Simulation summary

BaRuN3 (Cmcm)
functional: DFT-r2SCAN
plasma frequency: 3.14 eV
rms electron group velocity at E<sub>F</sub>: 4.51 ×10⁵ m/s
resistivity–mean free path product (ρλ): 23.8 ×10⁻¹⁶ Ω m²
lowest plasma frequency ω<sub>p</sub>: 1.03 eV
largest principal plasma frequency: 3.89 eV
best-axis ρλ: 16.0 ×10⁻¹⁶ Ω m²

CCaNi<sub>3</sub>Zn (P6/mmm)
functional: DFT-r2SCAN
plasma frequency: 2.55 eV
rms electron group velocity at E<sub>F</sub>: 3.44 ×10⁵ m/s
resistivity–mean free path product (ρλ): 29.0 ×10⁻¹⁶ Ω m²
lowest plasma frequency ω<sub>p</sub>: 2.34 eV
largest principal plasma frequency: 2.65 eV
best-axis ρλ: 28.6 ×10⁻¹⁶ Ω m²